TiGeO4 (space group Cmmm) was studied in PET-MAD-S 1.6 (machine-learned potential), where its conventional cell volume equals 118.6 Å³ and its number of formula units Z equals 2.